Simulation summary

Task: estimate the HSE06 hybrid DFT result for AlAsO3 in Pnma.
Answer: total spin moment per formula unit 0.00 μB

Task: estimate the HISS result for MnAu₃Al in P2₁/m (remark: other calculations of this phase find no net moment).
Answer: magnetic moment per formula unit 4.48 μB

Q: What does r2SCAN meta-GGA give for Cu7Ge in Fm-3m?
A: The net magnetic moment is 0.00 μB/formula unit.

Q: What does r2SCAN meta-GGA give for Mg₃HgS₂Cl₄ in C2/m?
A: The magnetic moment is 0.00 μB per formula unit.

Q: What does r2SCAN+rVV10 give for NaBaInS₃ in Cmcm?
A: The total magnetic moment per formula unit is 0.00 μB.

Task: estimate the r2SCAN+U result for Cs2CoUO6 in Immm.
Answer: total spin moment 0.00 μB/formula unit

Task: estimate the r2SCAN+rVV10 result for YAs in P63/mmc.
Answer: total spin moment 0.00 μB/formula unit

Task: estimate the r2SCANh result for monoclinic double perovskite Sr₂YNbO₆.
Answer: net moment 0.00 μB/formula unit